Sn2Se3S (R-3m) by r2SCAN+rVV10 shifted to the HSE06 gap -> calculated absorption onset energy minus bandgap 0.82 eV, direct-transition absorption onset at α = 10 × 10⁴ cm⁻¹ 2.87 eV, α at 589 nm (direct transitions only) 1.7 per μm, theoretical maximum power conversion efficiency of a 0.5 μm thick solar cell from direct absorption 14.5 %